With DFT-LDA, we obtain for intermetallic HfFe<sub>2</sub>In in P4/mmm an elastic constant C12 of 121.0 GPa, an elastic constant C13 of 152.1 GPa, an elastic constant C33 of 250.6 GPa, an elastic constant C44 of 100.6 GPa, a largest spin moment on one atom of 0.539 μB and a magnetocrystalline anisotropy (positive for an easy axis) of 0.033 meV/atom.
Calculations on intermetallic MnFe<sub>2</sub>Sn in Fm-3m with GGA-PBEsol (remark: not the ground state) yield an elastic constant C12 of 191.0 GPa, an elastic constant C44 of 130.9 GPa, a largest spin moment on one atom of 2.753 μB and a Poisson's ratio (Hill average) of 0.363.